crystal & space group & case & method & remark & result \\
\hline
rutile TiO2 & P4_2/mnm & Li interstitial defect & HSE06 hybrid DFT & further charges may be stable & zero phonon line (hole capture at charge 0) 3.16 eV; relaxation energy (hole capture at charge 0) 0.87 eV; mean phonon energy (hole capture at charge 0) 82 meV; lower bound on the Huang Rhys factor (hole capture at charge 0) 10.7; classical barrier to nonradiative capture (hole capture at charge 0) 1.51 eV; emission peak if radiative (hole capture at charge 0) 2.29 eV \\
Mg3ZnO4 & P-43m & O vacancy & r²SCAN with HSE06 band edges & further charges may be stable & zero phonon line (electron capture at charge +2) 2.39 eV; relaxation energy (electron capture at charge +2) 1.07 eV; mean phonon energy (electron capture at charge +2) 41 meV; lower bound on the Huang Rhys factor (electron capture at charge +2) 26.4; classical barrier to nonradiative capture (electron capture at charge +2) 0.41 eV; emission peak if radiative (electron capture at charge +2) 1.32 eV \\
Sr2ZnSbP & P2_1/m & O incorporated on the P sublattice & r²SCAN+rVV10 with HSE06 band edges & - & zero phonon line (hole capture at charge 0) 0.62 eV; relaxation energy (hole capture at charge 0) 0.40 eV; mean phonon energy (hole capture at charge 0) 23 meV; lower bound on the Huang Rhys factor (hole capture at charge 0) 17.2; classical barrier to nonradiative capture (hole capture at charge 0) 0.03 eV \\
hexagonal diamond Si & - & vacancy & r²SCAN with HSE06 band edges & In silicon so small a cell misses the pairing of the vacancy's bonds, so +1 comes out stable, which it isn't, and in r2SCAN the levels were 0.4 eV off & zero phonon line (electron capture at charge 0) 0.50 eV; relaxation energy (electron capture at charge 0) 0.13 eV; mean phonon energy (electron capture at charge 0) 32 meV; lower bound on the Huang Rhys factor (electron capture at charge 0) 4.1; classical barrier to nonradiative capture (electron capture at charge 0) 0.27 eV; emission peak if radiative (electron capture at charge 0) 0.37 eV \\
Cu2Ga2SeS3 & C2 & Dy on Cu's site & r²SCAN with HSE06 band edges & further charges may be stable & zero phonon line (hole capture at charge 0) 1.30 eV; relaxation energy (hole capture at charge 0) 0.50 eV; mean phonon energy (hole capture at charge 0) 23 meV; lower bound on the Huang Rhys factor (hole capture at charge 0) 21.3; classical barrier to nonradiative capture (hole capture at charge 0) 0.32 eV; emission peak if radiative (hole capture at charge 0) 0.80 eV \\
Sr6YAl(BO3)6 & R-3 & Co incorporated on the Y sublattice & r²SCAN with HSE06 band edges & further charges may be stable & zero phonon line (electron capture at charge 0) 4.36 eV; relaxation energy (electron capture at charge 0) 1.15 eV; mean phonon energy (electron capture at charge 0) 84 meV; lower bound on the Huang Rhys factor (electron capture at charge 0) 13.8; classical barrier to nonradiative capture (electron capture at charge 0) 2.23 eV; emission peak if radiative (electron capture at charge 0) 3.20 eV \\
AlVO4 & P-1 & Si incorporated on the Al sublattice, 2i position, fractional coordinates 0.46, 0.38, 0.71 & r²SCAN with HSE06 band edges & further charges may be stable & zero phonon line (hole capture at charge 0) 3.58 eV \\
antifluorite Na2Se & Fm-3m & F incorporated on the Se sublattice & r²SCAN+rVV10 with HSE06 band edges & - & zero phonon line (hole capture at charge 0) 2.51 eV; relaxation energy (hole capture at charge 0) 0.63 eV; mean phonon energy (hole capture at charge 0) 23 meV; lower bound on the Huang Rhys factor (hole capture at charge 0) 27.6; classical barrier to nonradiative capture (hole capture at charge 0) 1.40 eV; emission peak if radiative (hole capture at charge 0) 1.88 eV \\
beta-GaS & P6_3/mmc & Cl incorporated on the S sublattice & r²SCAN+rVV10 with HSE06 band edges & - & zero phonon line (hole capture at charge 0) 1.57 eV; relaxation energy (hole capture at charge 0) 0.61 eV; mean phonon energy (hole capture at charge 0) 21 meV; lower bound on the Huang Rhys factor (hole capture at charge 0) 29.0; classical barrier to nonradiative capture (hole capture at charge 0) 0.38 eV; emission peak if radiative (hole capture at charge 0) 0.96 eV \\
tungstenite (WS2) & P6_3/mmc & Zn interstitial defect & DD-RSH-CAM & further charges may be stable & zero phonon line (electron capture at charge +2) 0.98 eV; relaxation energy (electron capture at charge +2) 0.04 eV; emission peak if radiative (electron capture at charge +2) 0.95 eV; emission width at 300 K (electron capture at charge +2) 0.10 eV \\
ScAlN2 & Pmc21 & Fe on Sc's site & r²SCAN with HSE06 band edges & - & zero phonon line (hole capture at charge -1) 2.97 eV; relaxation energy (hole capture at charge -1) 0.57 eV; mean phonon energy (hole capture at charge -1) 73 meV; lower bound on the Huang Rhys factor (hole capture at charge -1) 7.9; classical barrier to nonradiative capture (hole capture at charge -1) 2.50 eV; emission peak if radiative (hole capture at charge -1) 2.40 eV \\
Cd2ZnSe3 & Imm2 & interstitial Se & r²SCAN+rVV10 with HSE06 band edges & - & zero phonon line (electron capture at charge +1) 1.46 eV; relaxation energy (electron capture at charge +1) 0.48 eV; emission peak if radiative (electron capture at charge +1) 0.98 eV; emission width at 300 K (electron capture at charge +1) 0.37 eV \\
Na3Sn2ClF6 & R-3c & interstitial H & r²SCAN with HSE06 band edges & - & zero phonon line (hole capture at charge 0) 2.42 eV; relaxation energy (hole capture at charge 0) 1.24 eV; mean phonon energy (hole capture at charge 0) 40 meV; lower bound on the Huang Rhys factor (hole capture at charge 0) 30.6; classical barrier to nonradiative capture (hole capture at charge 0) 0.28 eV; emission peak if radiative (hole capture at charge 0) 1.18 eV \\
kyanite-type Al2GeO5 & P-1 & interstitial Ge & r²SCAN with HSE06 band edges & further charges may be stable & zero phonon line (hole capture at charge +2) 3.12 eV; relaxation energy (hole capture at charge +2) 1.46 eV; mean phonon energy (hole capture at charge +2) 71 meV; lower bound on the Huang Rhys factor (hole capture at charge +2) 20.6; classical barrier to nonradiative capture (hole capture at charge +2) 0.47 eV; emission peak if radiative (hole capture at charge +2) 1.66 eV \\
NdCuS2 & P21/c & Mn on Cu's site & r²SCAN with HSE06 band edges & - & zero phonon line (hole capture at charge 0) 1.78 eV; relaxation energy (hole capture at charge 0) 0.34 eV; mean phonon energy (hole capture at charge 0) 15 meV; emission peak if radiative (hole capture at charge 0) 1.44 eV \\
antifluorite Li2O & - & vanadium incorporated on the Li sublattice & r²SCAN with HSE06 band edges & - & zero phonon line (hole capture at charge +1) 3.56 eV \\
Al17O21N3 & P1 & O monovacancy, crystallographic site 1a located at 0.84, 0.58, 0.82 & r²SCAN with HSE06 band edges & further charges may be stable & zero phonon line (electron capture at charge +1) 3.06 eV; relaxation energy (electron capture at charge +1) 1.42 eV; mean phonon energy (electron capture at charge +1) 69 meV; lower bound on the Huang Rhys factor (electron capture at charge +1) 20.7; classical barrier to nonradiative capture (electron capture at charge +1) 0.48 eV; emission peak if radiative (electron capture at charge +1) 1.65 eV \\
Pr2(HPO3)3·H2O & P2_1/c & S incorporated on the O sublattice, Wyckoff position 4e at (0.19, 0.67, 0.64) & r²SCAN with HSE06 band edges & further charges may be stable & zero phonon line (electron capture at charge +2) 6.11 eV; relaxation energy (electron capture at charge +2) 2.99 eV; emission peak if radiative (electron capture at charge +2) 3.12 eV; emission width at 300 K (electron capture at charge +2) 1.11 eV \\
Mg3Se2S & Cc & interstitial S & r²SCAN+rVV10 with HSE06 band edges & further charges may be stable & zero phonon line (hole capture at charge -2) 2.79 eV; relaxation energy (hole capture at charge -2) 0.73 eV; mean phonon energy (hole capture at charge -2) 26 meV; lower bound on the Huang Rhys factor (hole capture at charge -2) 28.3; classical barrier to nonradiative capture (hole capture at charge -2) 1.44 eV; emission peak if radiative (hole capture at charge -2) 2.06 eV \\
CsOH & Pnma & C incorporated on the O sublattice & r²SCAN with HSE06 band edges & further charges may be stable & zero phonon line (hole capture at charge +1) 3.19 eV; relaxation energy (hole capture at charge +1) 1.04 eV; mean phonon energy (hole capture at charge +1) 89 meV; classical barrier to nonradiative capture (hole capture at charge +1) 1.11 eV; emission peak if radiative (hole capture at charge +1) 2.15 eV; emission width at 300 K (hole capture at charge +1) 0.74 eV \\
MgAl2O4 spinel & - & O monovacancy & HSE06 hybrid DFT & further charges may be stable & zero phonon line (electron capture at charge +2) 3.72 eV; mean phonon energy (electron capture at charge +2) 64 meV \\
In2TeSe2 & I4_1md & N incorporated on the Te sublattice & r²SCAN+rVV10 with HSE06 band edges & - & zero phonon line (hole capture at charge -1) 1.30 eV; relaxation energy (hole capture at charge -1) 0.36 eV; mean phonon energy (hole capture at charge -1) 29 meV; lower bound on the Huang Rhys factor (hole capture at charge -1) 12.4; classical barrier to nonradiative capture (hole capture at charge -1) 0.61 eV; emission peak if radiative (hole capture at charge -1) 0.94 eV \\
PtSnSe & Pca2_1 & Se monovacancy & r²SCAN with HSE06 band edges & further charges may be stable & zero phonon line (hole capture at charge 0) 0.37 eV; relaxation energy (hole capture at charge 0) 0.19 eV; mean phonon energy (hole capture at charge 0) 10 meV; lower bound on the Huang Rhys factor (hole capture at charge 0) 18.6; classical barrier to nonradiative capture (hole capture at charge 0) 0.04 eV \\
CsHoCdTe3 & Cmcm & Mn on Ho's site & r²SCAN+rVV10 with HSE06 band edges & - & zero phonon line (electron capture at charge 0) 1.61 eV; relaxation energy (electron capture at charge 0) 0.46 eV; mean phonon energy (electron capture at charge 0) 13 meV; emission peak if radiative (electron capture at charge 0) 1.16 eV \\